DFT results

* La2GeSi [Amm2]: r²SCAN unit-cell volume 212.0 Å³, number of atoms in the cell 8
* BaCa3 [Fm-3m]: GGA-PBEsol unit-cell volume 704.9 Å³, number of formula units Z 4